According to r2SCAN, YRu2GeSi (space group I4mm) has a Bader partial charge averaged over Y sites of 1.80 e, a Bader partial charge averaged over Ru sites of -0.95 e, a Bader partial charge averaged over Ge sites of -0.31 e and a Bader partial charge averaged over Si sites of 0.40 e.

At the r2SCAN level, B1 CdSe shows a Bader partial charge averaged over Cd sites of 0.92 e and a Bader partial charge averaged over Se sites of -0.92 e.

According to r2SCAN+U, Sr6Mn5O15 (space group R32) has a Bader partial charge averaged over Sr sites of 1.64 e, a Bader partial charge averaged over Mn sites of 1.82 e and a Bader partial charge averaged over O sites of -1.26 e.

According to r2SCAN+rVV10, La6IrSe3S2 (space group C2/m) has a Bader partial charge averaged over La sites of 1.57 e, a Bader partial charge averaged over Ir sites of -2.02 e, a Bader partial charge averaged over Se sites of -1.43 e and a Bader partial charge averaged over S sites of -1.55 e.

According to r2SCAN, Mg3MnAu6 (space group P2_1/m) has a Bader partial charge averaged over Mg sites of 1.63 e, a Bader partial charge averaged over Mn sites of 0.94 e and a Bader partial charge averaged over Au sites of -0.97 e.

According to r2SCAN+rVV10, Ba2BiBr (space group R-3m) has a Bader partial charge averaged over Ba sites of 1.34 e, a Bader partial charge averaged over Bi sites of -1.80 e and a Bader partial charge averaged over Br sites of -0.88 e.

At the r2SCAN level, BaRh2In (space group P63/mmc) shows a Bader partial charge averaged over Ba sites of 1.25 e, a Bader partial charge averaged over Rh sites of -0.74 e and a Bader partial charge averaged over In sites of 0.23 e.

At the r2SCAN level, WFeIr2 (space group Pmmm) shows a Bader partial charge averaged over W sites of 1.04 e, a Bader partial charge averaged over Fe sites of 0.62 e and a Bader partial charge averaged over Ir sites of -0.83 e.

According to r2SCAN, Ta4SiSb2 (space group I4/mcm) has a Bader partial charge averaged over Ta sites of 0.73 e, a Bader partial charge averaged over Si sites of -1.14 e and a Bader partial charge averaged over Sb sites of -0.89 e.

At the r2SCAN level, Nb2CrFe (space group Fm-3m) shows a Bader partial charge averaged over Nb sites of 0.60 e, a Bader partial charge averaged over Cr sites of -0.36 e and a Bader partial charge averaged over Fe sites of -0.85 e.

At the r2SCAN level, Zr3NiPd3As4 (space group Pm) shows a Bader partial charge averaged over Zr sites of 1.67 e, a Bader partial charge averaged over Ni sites of -0.13 e, a Bader partial charge averaged over Pd sites of -0.51 e and a Bader partial charge averaged over As sites of -0.84 e.

At the r2SCAN+U level, InCr2VO6 (space group R3) shows a Bader partial charge averaged over In sites of 1.96 e, a Bader partial charge averaged over Cr sites of 1.87 e, a Bader partial charge averaged over V sites of 1.96 e and a Bader partial charge averaged over O sites of -1.28 e.

According to r2SCAN, Hf8C5N3 (space group R-3m) has a Bader partial charge averaged over Hf sites of 2.09 e, a Bader partial charge averaged over C sites of -2.18 e and a Bader partial charge averaged over N sites of -1.93 e.

According to r2SCAN+rVV10, alpha-Hg3S2Cl2 (space group I213) has a Bader partial charge averaged over Hg sites of 0.69 e, a Bader partial charge averaged over S sites of -0.40 e and a Bader partial charge averaged over Cl sites of -0.64 e.

According to r2SCAN, Y6Mg23As (space group Fm-3m) has a Bader partial charge averaged over Y sites of 1.37 e, a Bader partial charge averaged over Mg sites of -0.26 e and a Bader partial charge averaged over As sites of -2.18 e.

According to r2SCAN, Hf2NiIr5 (space group Pbam) has a Bader partial charge averaged over Hf sites of 1.86 e, a Bader partial charge averaged over Ni sites of -0.08 e and a Bader partial charge averaged over Ir sites of -0.73 e.

According to r2SCAN, Ba4CaZr5O15 (space group I-42m) has a Bader partial charge averaged over Ba sites of 1.57 e, a Bader partial charge averaged over Ca sites of 1.65 e, a Bader partial charge averaged over Zr sites of 2.64 e and a Bader partial charge averaged over O sites of -1.41 e.

According to r2SCAN, Sr6In2Ga (space group Fmmm) has a Bader partial charge averaged over Sr sites of 1.07 e, a Bader partial charge averaged over In sites of -2.12 e and a Bader partial charge averaged over Ga sites of -2.19 e.

At the r2SCAN level, La2AgIn (space group Pmm2) shows a Bader partial charge averaged over La sites of 1.18 e, a Bader partial charge averaged over Ag sites of -1.18 e and a Bader partial charge averaged over In sites of -1.19 e.

According to r2SCAN, RhCuIn2 (space group P4/mmm) has a Bader partial charge averaged over Rh sites of -0.76 e, a Bader partial charge averaged over Cu sites of -0.20 e and a Bader partial charge averaged over In sites of 0.48 e.

At the r2SCAN level, Sr2Cu5Zn5 (space group Pmmm) shows a Bader partial charge averaged over Sr sites of 1.33 e, a Bader partial charge averaged over Cu sites of -0.37 e and a Bader partial charge averaged over Zn sites of -0.16 e.

At the r2SCAN level, Au3SnP7 (space group P2_1/m) shows a Bader partial charge averaged over Au sites of -0.21 e, a Bader partial charge averaged over Sn sites of 0.99 e and a Bader partial charge averaged over P sites of -0.05 e.

According to r2SCAN, URhSb (space group F-43m) has a Bader partial charge averaged over U sites of 1.55 e, a Bader partial charge averaged over Rh sites of -1.05 e and a Bader partial charge averaged over Sb sites of -0.51 e.

At the r2SCAN level, BaDy2PdO5 (space group P4/mbm) shows a Bader partial charge averaged over Ba sites of 1.53 e, a Bader partial charge averaged over Dy sites of 2.15 e, a Bader partial charge averaged over Pd sites of 0.74 e and a Bader partial charge averaged over O sites of -1.32 e.

According to r2SCAN+rVV10, C14H28N12O10 (space group P-1) has a Bader partial charge averaged over C sites of 1.24 e, a Bader partial charge averaged over H sites of 0.41 e, a Bader partial charge averaged over O sites of -1.27 e and a Bader partial charge averaged over N sites of -1.34 e.

At the r2SCAN level, BaNiNpS3 (space group Cmcm) shows a Bader partial charge averaged over Ba sites of 1.46 e, a Bader partial charge averaged over Ni sites of 0.27 e, a Bader partial charge averaged over Np sites of 1.88 e and a Bader partial charge averaged over S sites of -1.20 e.

According to r2SCAN, PdVS2 (space group R3m) has a Bader partial charge averaged over Pd sites of 0.22 e, a Bader partial charge averaged over V sites of 1.43 e and a Bader partial charge averaged over S sites of -0.83 e.

At the r2SCAN level, YGa2Al2 (space group I4/mmm) shows a Bader partial charge averaged over Y sites of 1.60 e, a Bader partial charge averaged over Ga sites of -2.01 e and a Bader partial charge averaged over Al sites of 1.22 e.

According to r2SCAN+rVV10, ordered Rb1.5K0.5AuAs (space group Pm) has a Bader partial charge averaged over Rb sites of 0.73 e, a Bader partial charge averaged over K sites of 0.76 e, a Bader partial charge averaged over Au sites of -0.55 e and a Bader partial charge averaged over As sites of -0.93 e.

At the r2SCAN level, TaNbNiRh (space group P4mm) shows a Bader partial charge averaged over Ta sites of 0.75 e, a Bader partial charge averaged over Nb sites of 0.78 e, a Bader partial charge averaged over Ni sites of -0.58 e and a Bader partial charge averaged over Rh sites of -0.96 e.

According to r2SCAN, ScRu2Sn (space group P4/mmm) has a Bader partial charge averaged over Sc sites of 1.55 e, a Bader partial charge averaged over Ru sites of -1.04 e and a Bader partial charge averaged over Sn sites of 0.53 e.

At the r2SCAN level, Ca3Pd2Zn2P4 (space group P-3m1) shows a Bader partial charge averaged over Ca sites of 1.45 e, a Bader partial charge averaged over Pd sites of -0.58 e, a Bader partial charge averaged over Zn sites of 0.63 e and a Bader partial charge averaged over P sites of -1.11 e.